orthorhombic CrS3Sb (Pnma, No. 62) by r2SCAN+rVV10 -> percent change of axes for 1 percent of volume (a) 0.46, percent change of axes for 1 percent of volume (b) 0.14, percent change of axes for 1 percent of volume (c) 0.40
HP-Bi2O3 (P31c) by DFT-r2SCAN -> percent change of axes for 1 percent of volume (a) 0.33, percent change of axes for 1 percent of volume (c) 0.34
tetragonal ordered Ba0.5Sr0.5MgSi (P4mm, No. 99) by DFT-r2SCAN -> percent change of axes for 1 percent of volume (a) 0.27, percent change of axes for 1 percent of volume (c) 0.46
tetragonal Bi2F2OSr2Ti2 (I4/mmm, No. 139) by DFT-r2SCAN (remark: In frozen waves, with the same functional and other k-points, the mode nearest to the one at 444 cm⁻¹ lies at 464, so that frequency is doubtful) -> percent change of axes for 1 percent of volume (a) 0.19, percent change of axes for 1 percent of volume (c) 0.61
Sr2MnSi2O7 (P-421m) by r2SCAN+U -> percent change of axes for 1 percent of volume (a) 0.29, percent change of axes for 1 percent of volume (c) 0.41
Li8TaNb7O24 (R3) by DFT-r2SCAN -> percent change of axes for 1 percent of volume (a) 0.37, percent change of axes for 1 percent of volume (c) 0.27
tetragonal Ba2NbO6Tb (I4/m, No. 87) by DFT-r2SCAN -> percent change of axes for 1 percent of volume (a) 0.36, percent change of axes for 1 percent of volume (c) 0.27
monoclinic Ca2Ge3O8 (C2/m, No. 12) by DFT-r2SCAN -> percent change of axes for 1 percent of volume (a) 0.45, percent change of axes for 1 percent of volume (b) 0.33, percent change of axes for 1 percent of volume (c) 0.23
monoclinic AsCrSe4 (C2/m, No. 12) by r2SCAN+rVV10 -> percent change of axes for 1 percent of volume (a) 0.87, percent change of axes for 1 percent of volume (b) -0.17, percent change of axes for 1 percent of volume (c) 0.01
rutile SnO2 (P42/mnm) by DFT-r2SCAN -> percent change of axes for 1 percent of volume (a) 0.41, percent change of axes for 1 percent of volume (c) 0.18
hexagonal Cu3Sn (P63/mmc, No. 194) by DFT-r2SCAN -> percent change of axes for 1 percent of volume (a) 0.40, percent change of axes for 1 percent of volume (c) 0.21
trigonal In3Pd2 (P-3m1, No. 164) by DFT-r2SCAN -> percent change of axes for 1 percent of volume (a) 0.37, percent change of axes for 1 percent of volume (c) 0.26